Computed values

formula & space group & method & result \\
\hline
Fe₂TiO₄ & Imma, No. 74 & AM05 & unit cell volume (28 atoms) 290.1 Å³; volume per atom 10.36 Å³ \\
Pt₄GeSi & P6̄m2, No. 187 & MACE-MPA-0 (machine-learned potential) & unit cell volume 91.78 Å³; number of atoms in the cell 6 \\
lacunar spinel Mo₄GaSe₈ & - & DFT (PBEsol) & volume of the unit cell 1036 Å³; number of atoms in the cell 52 \\
Li₂Se₂ & P1̄, No. 2 & r2SCAN meta-GGA & cell volume V (4 atoms) 84.36 Å³; volume per atom 21.09 Å³ \\
Na₄HClBr₂ & P2/m, No. 10 & r2SCAN meta-GGA & cell volume 181.8 Å³; number of atoms in the cell 8 \\
wurtzite CdO & P6₃mc, No. 186 & r2SCAN meta-GGA & volume of the conventional unit cell 65.79 Å³; number of formula units Z 2; volume per atom 16.45 Å³ \\
Ra₄LuIr₃O₁₂ & R3̄m, No. 166 & r2SCAN meta-GGA & unit cell volume (hexagonal axes, Z = 3) 898.2 Å³ \\
Li₅AlSi₂ & P4̄m2, No. 115 & DFT (PBE) & unit-cell volume (Z = 1) 114.6 Å³; volume per atom 14.32 Å³ \\
ScSn₂TaO₆ & Fm3̄m, No. 225 & HSE06 hybrid DFT & cell volume V (40 atoms) 531.1 Å³; volume per atom 13.28 Å³ \\
Zr₄MoGe₃ & P3̄1m, No. 162 & r2SCAN meta-GGA & unit cell volume 300.2 Å³; number of formula units Z 2 \\
PtCu₂ & I4/mmm, No. 139 & HSE06 hybrid DFT & unit cell volume (Z = 2) 78.08 Å³; volume per atom 13.01 Å³ \\
SrSn & Cmcm & DFT (PBE) & unit cell volume (Z = 4) 282.5 Å³; volume per atom 35.31 Å³ \\
SbNbO4 & Pnna & DFT (PBEsol) & unit-cell volume (Z = 4) 326.4 Å³; volume per atom 13.60 Å³ \\
NbAuIn₂ & P4/mmm, No. 123 & r²SCAN+SOC & unit cell volume (Z = 1) 76.88 Å³; volume per atom 19.22 Å³ \\
Al₄B₄Sb₅As₃ & P3m1, No. 156 & DFT-LDA & cell volume (16 atoms) 335.5 Å³ \\
Hf₃TiBi₂As₂ & P3m1, No. 156 & HSEsol & cell volume (8 atoms) 168.3 Å³ \\
In₂Al₂PSb₃ & P3m1, No. 156 & PET-OMAD-S (machine-learned potential) & unit cell volume (8 atoms) 234.1 Å³ \\
scheelite-type BaWO₄ & I4₁/a, No. 88 & PBE+D3 & conventional cell volume (Z = 4) 405.1 Å³ \\
purple plague (AuAl₂) & Fm3̄m, No. 225 & RPBE+D3 & cell volume 217.3 Å³; number of formula units Z 4; volume per atom 18.11 Å³ \\
Ga₂₈Al₃AsO₄₈ & P1, No. 1 & r²SCANh & unit cell volume 832.0 Å³; number of formula units Z 1 \\
HgMoNi₂ & P4/mmm, No. 123 & DFT (PBEsol) & unit cell volume 55.26 Å³; number of atoms in the cell 4 \\
ZnIn₂P₂Cl₂ & R3m, No. 160 & rVV10 & unit cell volume (hexagonal axes) 1113 Å³; number of formula units Z 6 \\
Ti₃InAl₄N₈ & P3m1, No. 156 & DFT (PBEsol) & volume of the conventional unit cell (Z = 1) 187.2 Å³; volume per atom 11.70 Å³ \\
InGaAl₂O₆ & C2/c, No. 15 & r²SCAN+rVV10 & unit cell volume 458.8 Å³; number of formula units Z 4 \\